First-principles data

| Compound | Space group | System | Theory | Remark | Result | measured |
|---|---|---|---|---|---|---|
| Ni3PdPt12 | P4/mmm | - | r2SCAN | - | principal component of the electric field gradient at the palladium site -2.71 ×10²¹ V/m²; EFG asymmetry parameter η at the Pd site 0.00; size of the Pd NMR quadrupolar coupling C_Q 43.2 MHz; highest-frequency Pd NQR line 13.0 MHz | - |
| Sr8Be2GeSi5B4O28 | P-4 | - | r2SCAN | without LO-TO splitting | ω_max(Γ) 1285 cm^-1 | - |
| Hf2Cu5Zn5 | Pmmm | - | r2SCAN | - | V/N 14.1 Å3/atom | - |
| ZrMnPd6 | P4/mmm | - | r2SCAN | - | ρλ along the worst axis 20.5 ×10⁻¹⁶ Ω m² | - |
| Rb2WBr6 | C2/m | - | r2SCAN+U+rVV10 | without LO-TO splitting | ω_max(Γ) 216 cm^-1 | - |
| ZnAlPSe | R3m | Al antisite on the Zn site | HSE06 | further charges may be stable | ε(+/-) − E_v 2.86 eV; E_c − ε(+/-) 0.06 eV | - |
| Mg9Si5 | P63/m | at 300 K | r2SCAN | - | percentage ratio of third-order to harmonic forces under classical thermal sampling 21; 100 × τ_4ph⁻¹/τ_total⁻¹ for heat-carrying modes 6; Wigner coherence term as a percentage of total κ_L 21 | - |
| CO2 | Pbcn | at 0.5 GPa | HSE06+BSE | - | lowest direct exciton binding energy 4.407 eV; refractive index n at 589 nm with electron-hole interaction 1.517 | CO2 (solid, Pa-3) at ambient pressure: refractive index 1.41 (at 589 nm) |
| YIn(BO3)2 | R-3 | - | r2SCAN, from the elastic constants | - | polycrystalline longitudinal sound velocity 7.22 km s⁻¹; polycrystalline transverse sound velocity 3.74 km s⁻¹; Θ_D (elastic) 548 K | - |
| Zr3VRu4 | P4/mmm | - | r2SCAN | - | V/N 16.4 Å3/atom | - |
| MnRu3Al4 | I4/mmm | - | r2SCAN | - | maximum sphere-projected spin moment 3.48 μB | - |
| LuAlO3 | P63/mmc | - | r2SCAN | - | conduction-band effective mass parallel to the ab plane 0.36 m₀; electron effective mass along the c axis 0.48 m₀ | - |